Computed values

| compound | symmetry | method | result | observed |
|---|---|---|---|---|
| Zn$_3$Pt$_4$PdLa$_2$ | P$\bar{4}$m2 | r2SCAN meta-GGA | energy above hull (E$_{hull}$) 76 meV atom⁻¹; cohesive energy (E$_{coh}$) 4.77 eV/atom; DOS(E$_F$) 0.42 per eV per atom; Sommerfeld parameter γ from the bare DOS at E$_F$ 9.8 mJ/(mol K²); crystallographic density D$_x$ 11.78 g/cm3; formation energy per atom including spin-orbit coupling -0.836 eV/atom | - |
| Co$_2$LaAsN | Cmcm | r2SCAN meta-GGA | energy above hull (E$_{hull}$) 19 meV atom⁻¹; cohesive energy (E$_{coh}$) 4.95 eV/atom; DOS(E$_F$) 0.53 per eV per atom; Sommerfeld parameter γ from the bare DOS at E$_F$ 6.30 mJ/(mol K²); crystallographic density D$_x$ 7.85 g/cm3 | - |
| CaPtAg | Imma | r2SCAN meta-GGA | energy above hull (E$_{hull}$) 40 meV atom⁻¹; cohesive energy (E$_{coh}$) 4.19 eV/atom; DOS(E$_F$) 0.31 per eV per atom; Sommerfeld parameter γ from the bare DOS at E$_F$ 2.16 mJ/(mol K²); crystallographic density D$_x$ 9.56 g/cm3; formation energy per atom including spin-orbit coupling -0.623 eV/atom | - |
| Ag$_2$Ca$_2$Ge | C2/m | r2SCAN meta-GGA | energy above hull (E$_{hull}$) 96 meV atom⁻¹; cohesive energy (E$_{coh}$) 3.13 eV/atom; DOS(E$_F$) 0.65 per eV per atom; Sommerfeld parameter γ from the bare DOS at E$_F$ 7.60 mJ/(mol K²); crystallographic density D$_x$ 5.08 g/cm3 | - |
| La$_2$CaSr$_3$Te$_6$ | C2/m | r2SCAN+rVV10 | energy above hull (E$_{hull}$) 37 meV atom⁻¹; cohesive energy (E$_{coh}$) 4.55 eV/atom; DOS(E$_F$) 0.43 per eV per atom; Sommerfeld parameter γ from the bare DOS at E$_F$ 12.2 mJ/(mol K²); crystallographic density D$_x$ 5.35 g/cm3; formation energy per atom including spin-orbit coupling -1.911 eV/atom | - |
| AgPd$_5$Mg$_3$ | P6$_3$/mcm | r2SCAN meta-GGA | energy above hull (E$_{hull}$) 46 meV atom⁻¹; cohesive energy (E$_{coh}$) 3.68 eV/atom; DOS(E$_F$) 0.33 per eV per atom; Sommerfeld parameter γ from the bare DOS at E$_F$ 7.02 mJ/(mol K²); crystallographic density D$_x$ 8.37 g/cm3 | - |
| Au$_2$RhLa$_6$ | P2$_1$/c | r2SCAN meta-GGA | energy above hull (E$_{hull}$) 40 meV atom⁻¹; cohesive energy (E$_{coh}$) 4.58 eV/atom; DOS(E$_F$) 0.98 per eV per atom; Sommerfeld parameter γ from the bare DOS at E$_F$ 20.88 mJ/(mol K²); crystallographic density D$_x$ 7.60 g/cm3; formation energy per atom including spin-orbit coupling -0.607 eV/atom | - |
| NdPd₂As₂ | I4/mmm | r2SCAN meta-GGA | energy above hull (E$_{hull}$) 37 meV atom⁻¹; DOS(E$_F$) 0.28 per eV per atom; Sommerfeld parameter γ from the bare DOS at E$_F$ 3.30 mJ/(mol K²); crystallographic density D$_x$ 8.82 g/cm3 | - |
| LaCoRu2B2 | Cmmm | r2SCAN meta-GGA | energy above hull (E$_{hull}$) 99 meV atom⁻¹; cohesive energy (E$_{coh}$) 6.00 eV/atom; DOS(E$_F$) 0.56 per eV per atom; Sommerfeld parameter γ from the bare DOS at E$_F$ 7.86 mJ/(mol K²); crystallographic density D$_x$ 9.07 g/cm3 | - |
| MnTlSeF$_2$ | P4/mmm | r2SCAN meta-GGA | energy above hull (E$_{hull}$) 97 meV atom⁻¹; cohesive energy (E$_{coh}$) 3.71 eV/atom; DOS(E$_F$) 0.22 per eV per atom; Sommerfeld parameter γ from the bare DOS at E$_F$ 2.55 mJ/(mol K²); crystallographic density D$_x$ 6.76 g/cm3; formation energy per atom including spin-orbit coupling -1.770 eV/atom | - |
| Au$_5$Ag$_2$Ba$_5$ | C2/m | r2SCAN meta-GGA | energy above hull (E$_{hull}$) 40 meV atom⁻¹; cohesive energy (E$_{coh}$) 3.40 eV/atom; DOS(E$_F$) 0.47 per eV per atom; Sommerfeld parameter γ from the bare DOS at E$_F$ 13.3 mJ/(mol K²); crystallographic density D$_x$ 8.33 g/cm3; formation energy per atom including spin-orbit coupling -0.636 eV/atom | - |
| AgV6O15 | Cm | r2SCAN+U | energy above hull (E$_{hull}$) 7 meV atom⁻¹; DOS(E$_F$) 0.11 per eV per atom; Sommerfeld parameter γ from the bare DOS at E$_F$ 5.5 mJ/(mol K²); crystallographic density D$_x$ 4.17 g/cm3 | - |
| PbAgLu | P$\bar{6}$2m | r2SCAN meta-GGA | energy above hull (E$_{hull}$) 20 meV atom⁻¹; cohesive energy (E$_{coh}$) 3.70 eV/atom; DOS(E$_F$) 0.12 per eV per atom; Sommerfeld parameter γ from the bare DOS at E$_F$ 0.87 mJ/(mol K²); crystallographic density D$_x$ 11.49 g/cm3; formation energy per atom including spin-orbit coupling -0.376 eV/atom | - |
| YbNaSe$_2$ | P6$_3$/mmc | r2SCAN+rVV10 | energy above hull (E$_{hull}$) 32 meV atom⁻¹; cohesive energy (E$_{coh}$) 3.95 eV/atom; DOS(E$_F$) 0.67 per eV per atom; Sommerfeld parameter γ from the bare DOS at E$_F$ 6.28 mJ/(mol K²); crystallographic density D$_x$ 5.89 g/cm3; formation energy per atom including spin-orbit coupling -1.770 eV/atom | - |
| Pu2C3-type Yb$_2$C$_3$ | - | r2SCAN meta-GGA | energy above hull (E$_{hull}$) 25 meV atom⁻¹; cohesive energy (E$_{coh}$) 5.70 eV/atom; DOS(E$_F$) 0.52 per eV per atom; Sommerfeld parameter γ from the bare DOS at E$_F$ 6.10 mJ/(mol K²); crystallographic density D$_x$ 9.36 g/cm3; formation energy per atom including spin-orbit coupling -0.340 eV/atom | density 9.65 g/cm³ (Pu2C3 type, X-ray density; prepared at 70 kbar, 1300 C, X-ray diffraction) |
| AlZn$_2$Cu$_6$ | C2/m | r2SCAN meta-GGA | energy above hull (E$_{hull}$) 38 meV atom⁻¹; cohesive energy (E$_{coh}$) 3.43 eV/atom; DOS(E$_F$) 0.26 per eV per atom; Sommerfeld parameter γ from the bare DOS at E$_F$ 5.58 mJ/(mol K²); crystallographic density D$_x$ 8.15 g/cm3 | - |